DFT results

formula, space group, theory, interband contribution to ε_2 at 3 eV, interband contribution to ε_2 at 5 eV
LaPt2Al5, Immm, DFT (r2SCAN), 14, 8.0